formula & space group & case & theory & remark & Seebeck coefficient (1e+18 cm⁻³ doping, 600 K) [μV K⁻¹] & Seebeck coefficient (1e+19 cm⁻³ doping, 600 K) [μV K⁻¹] & Seebeck coefficient (1e+20 cm⁻³ doping, 600 K) [μV K⁻¹] & Seebeck coefficient (1e+21 cm⁻³ doping, 600 K) [μV K⁻¹] \\
\hline
WTeO6 & R-3 & electrons & HSE06+SOC & - & -610 & -412 & -221 & -75 \\
InScAg$_{2}$O$_{4}$ & P$\bar{3}$m1 & positive charge carriers (holes) & r²SCAN+SOC & The undoped crystal's own electrons and holes change the coefficient by 10 μV/K or more up to 10¹⁸ per cm³ at 900 K, and the second set's often at heavier doping and lower temperature too. Those values hang on the gap, and on giving electrons and holes the same relaxation time. r2SCAN usually makes a gap too narrow. HSE06 gives these bands a gap of 2.16 eV & 784 & 586 & 388 & 197 \\
TiAl$_{4}$La$_{4}$SrO$_{15}$ & Cmmm & positive charge carriers (holes) & r²SCAN+SOC & - & 794 & 596 & 398 & 205 \\
PtBa$_{8}$Si$_{2}$O$_{14}$ & C2/m & conduction electrons & HSE06+SOC & - & -727 & -529 & -329 & -116 \\
Mg$_{3}$Cs$_{4}$H$_{10}$ & Cmce & conduction electrons & r²SCAN+SOC & - & -589 & -392 & -207 & -74 \\
RhLi$_{3}$H$_{4}$ & Cmcm & positive charge carriers (holes) & HSE06+SOC & - & 732 & 534 & 335 & 132 \\
tetragonal Ti$_{3}$Bi$_{4}$O$_{12}$ & - & positive charge carriers (holes) & HSE06+SOC & - & 588 & 390 & 193 & 51 \\
ScBiCa$_{2}$O$_{6}$ & P2$_{1}$/c & positive charge carriers (holes) & r²SCAN+SOC & - & 839 & 641 & 443 & 249 \\